Simulation summary

1. TiCuAl (Imma): BEEF-vdW total magnetic moment 1.12 μB/formula unit
2. triclinic Cu3Pd(P2O7)2 (P-1): r2SCAN+rVV10 (remark: the magnetic order is undecided) total magnetic moment 1.00 μB/formula unit
3. orthorhombic RuIrCu2Al5 intermetallic (Pmm2): PBEsol (remark: another spin order may be lower) total magnetic moment 0.62 μB/formula unit
4. orthorhombic Co3IrGa4 intermetallic (Pmmm): r²SCAN (remark: another spin order may be lower) total magnetic moment 1.73 μB/formula unit
5. Heusler Ni2VSn: r2SCAN+D4 (remark: in its own antiferromagnetic order) total magnetic moment 0.00 μB/formula unit
6. Nb3Mn3Al2 (R3m): rSCAN (remark: another spin order may be lower) total magnetic moment 6.79 μB/formula unit
7. orthorhombic NaLi2BiO4 (sodium lithium bismuth oxide) (Cmmm): PBEsol total magnetic moment 0.00 μB/formula unit
8. tetragonal W2Pt intermetallic (P4/nmm): LDA total magnetic moment 0.00 μB/formula unit